PtGeO4 (C2/m), p-type carriers by HSE06 with spin–orbit coupling → thermoelectric power at 300 K and a carrier density of 1e+18 cm⁻³ 706 uV/K, thermoelectric power at 300 K and a carrier density of 1e+19 cm⁻³ 508 uV/K, thermoelectric power at 300 K and a carrier density of 1e+20 cm⁻³ 312 uV/K, thermoelectric power at 300 K and a carrier density of 1e+21 cm⁻³ 139 uV/K
LiInGeO4 (Pnma), holes by HSE06 with spin–orbit coupling → thermoelectric power at 300 K and a carrier density of 1e+18 cm⁻³ 667 uV/K, thermoelectric power at 300 K and a carrier density of 1e+19 cm⁻³ 469 uV/K, thermoelectric power at 300 K and a carrier density of 1e+20 cm⁻³ 273 uV/K, thermoelectric power at 300 K and a carrier density of 1e+21 cm⁻³ 110 uV/K
Li2La2Si3 (Cmcm), p-type carriers by r²SCAN with spin–orbit coupling (remark: The undoped crystal's own electrons and holes change the coefficient by 10 μV/K or more up to 10²⁰ per cm³ at 300 K, up to 10²¹ at 600 K and up to 10²¹ at 900 K, and the second set's often at heavier doping and lower temperature too. Those values, of which some even have their sign reversed, hang on the overlap, and on giving electrons and holes the same relaxation time. r2SCAN can close a real gap. HSE06 gives these bands no gap) → thermoelectric power at 300 K and a carrier density of 1e+18 cm⁻³ -11 uV/K, thermoelectric power at 300 K and a carrier density of 1e+19 cm⁻³ -10 uV/K, thermoelectric power at 300 K and a carrier density of 1e+20 cm⁻³ -1 uV/K, thermoelectric power at 300 K and a carrier density of 1e+21 cm⁻³ 14 uV/K
2H-WS2 (P63/mmc), p-type carriers by HSE06 with spin–orbit coupling → thermoelectric power at 300 K and a carrier density of 1e+18 cm⁻³ 427 uV/K, thermoelectric power at 300 K and a carrier density of 1e+19 cm⁻³ 232 uV/K, thermoelectric power at 300 K and a carrier density of 1e+20 cm⁻³ 80 uV/K, thermoelectric power at 300 K and a carrier density of 1e+21 cm⁻³ 34 uV/K
AgSc(CO3)2 (C2/c), electrons by r²SCAN with spin–orbit coupling → thermoelectric power at 300 K and a carrier density of 1e+18 cm⁻³ -641 uV/K, thermoelectric power at 300 K and a carrier density of 1e+19 cm⁻³ -444 uV/K, thermoelectric power at 300 K and a carrier density of 1e+20 cm⁻³ -258 uV/K, thermoelectric power at 300 K and a carrier density of 1e+21 cm⁻³ -110 uV/K
SrSe2 (I4/mcm), p-type carriers by r²SCAN with spin–orbit coupling (remark: The undoped crystal's own electrons and holes change the coefficient by 10 μV/K or more up to 10¹⁸ per cm³ at 900 K, and the second set's often at heavier doping and lower temperature too. Those values hang on the gap, and on giving electrons and holes the same relaxation time. r2SCAN usually makes a gap too narrow. HSE06 gives these bands a gap of 1.47 eV) → thermoelectric power at 300 K and a carrier density of 1e+18 cm⁻³ 430 uV/K, thermoelectric power at 300 K and a carrier density of 1e+19 cm⁻³ 238 uV/K, thermoelectric power at 300 K and a carrier density of 1e+20 cm⁻³ 85 uV/K, thermoelectric power at 300 K and a carrier density of 1e+21 cm⁻³ 28 uV/K
SiO2 (I-42d), electrons in the conduction band by r²SCAN with spin–orbit coupling → thermoelectric power at 300 K and a carrier density of 1e+18 cm⁻³ -416 uV/K, thermoelectric power at 300 K and a carrier density of 1e+19 cm⁻³ -225 uV/K, thermoelectric power at 300 K and a carrier density of 1e+20 cm⁻³ -75 uV/K
CaLaNS (R3m), holes by HSE06 with spin–orbit coupling → thermoelectric power at 300 K and a carrier density of 1e+18 cm⁻³ 738 uV/K, thermoelectric power at 300 K and a carrier density of 1e+19 cm⁻³ 540 uV/K, thermoelectric power at 300 K and a carrier density of 1e+20 cm⁻³ 344 uV/K, thermoelectric power at 300 K and a carrier density of 1e+21 cm⁻³ 162 uV/K
AgCd2GaO4 (I-42m), p-type carriers by r²SCAN with spin–orbit coupling (remark: The undoped crystal's own electrons and holes change the coefficient by 10 μV/K or more up to 10²⁰ per cm³ at 300 K, up to 10²¹ at 600 K and up to 10²¹ at 900 K, and the second set's often at heavier doping and lower temperature too. Those values, of which some even have their sign reversed, hang on the overlap, and on giving electrons and holes the same relaxation time. r2SCAN can close a real gap. HSE06 gives these bands a gap of 1.07 eV) → thermoelectric power at 300 K and a carrier density of 1e+18 cm⁻³ -48 uV/K, thermoelectric power at 300 K and a carrier density of 1e+19 cm⁻³ -29 uV/K, thermoelectric power at 300 K and a carrier density of 1e+20 cm⁻³ 144 uV/K, thermoelectric power at 300 K and a carrier density of 1e+21 cm⁻³ 172 uV/K
TiSnO4 (Cmmm), p-type carriers by HSE06 with spin–orbit coupling → thermoelectric power at 300 K and a carrier density of 1e+18 cm⁻³ 556 uV/K, thermoelectric power at 300 K and a carrier density of 1e+19 cm⁻³ 359 uV/K, thermoelectric power at 300 K and a carrier density of 1e+20 cm⁻³ 174 uV/K, thermoelectric power at 300 K and a carrier density of 1e+21 cm⁻³ 51 uV/K
Ba2Y2O5 (P4/mmm), electrons in the conduction band by r²SCAN with spin–orbit coupling → thermoelectric power at 300 K and a carrier density of 1e+18 cm⁻³ -453 uV/K, thermoelectric power at 300 K and a carrier density of 1e+19 cm⁻³ -259 uV/K, thermoelectric power at 300 K and a carrier density of 1e+20 cm⁻³ -96 uV/K, thermoelectric power at 300 K and a carrier density of 1e+21 cm⁻³ -22 uV/K
ordered Mg0.5Zn0.5Te (I-42d), electrons in the conduction band by r²SCAN with spin–orbit coupling → thermoelectric power at 300 K and a carrier density of 1e+18 cm⁻³ -264 uV/K, thermoelectric power at 300 K and a carrier density of 1e+19 cm⁻³ -100 uV/K, thermoelectric power at 300 K and a carrier density of 1e+20 cm⁻³ -49 uV/K